With DFT-r2SCAN, we obtain for Ca3Pt4Zn7 in C2/m a real relative permittivity (n² − k²) at 633 nm of -14 and an ε″(633 nm) of 15.
With DFT-r2SCAN, we obtain for interstitial copper (Cu(i)) diffusion in GaN (wurtzite, singly positive) (remark: this method missed its lab check) an activation energy for migration in the (0 0 1) plane of 0.69 eV.
With r2SCAN with spin–orbit coupling, we obtain for free carriers (electrons) in Ag2MgSnTe4 in I-42m (remark: The undoped crystal's own electrons and holes change the coefficient by 10 μV/K or more up to 10¹⁸ per cm³ at 600 K and up to 10¹⁹ at 900 K, and the second set's often at heavier doping and lower temperature too. Those values hang on the gap, and on giving electrons and holes the same relaxation time. r2SCAN usually makes a gap too narrow. HSE06 gives these bands a gap of 0.64 eV) a S (300 K, doping 1e+18 cm⁻³) of -198 μV/K, a S (300 K, doping 1e+19 cm⁻³) of -110 μV/K, a S (300 K, doping 1e+20 cm⁻³) of -74 μV/K and a S (300 K, doping 1e+21 cm⁻³) of -28 μV/K.
Calculations on rhombohedral MoS2 (0001) on top of SrIn2O4 (100) with r2SCAN+rVV10 yield a W_sep of 0.58 J m-2, a shortest interatomic distance across the interface of 2.67 Å and an interfacial dipole energy of -0.56 eV.